DFT results

monoclinic CdAg2GeTe2Se2 (space group C2) / r2SCAN+rVV10, harmonic / zero-point vibrational energy (ZPVE) from the r2SCAN meta-GGA 21.8 meV per atom / lattice vibrational entropy (r2SCAN, T = 298 K) 364.8 J/(mol K)
tetragonal FeMn8Ge7N16 (space group P-4) / r2SCAN, harmonic / zero-point vibrational energy (ZPVE) from the r2SCAN meta-GGA 73.0 meV per atom / lattice vibrational entropy (r2SCAN, T = 298 K) 570 J/(mol K)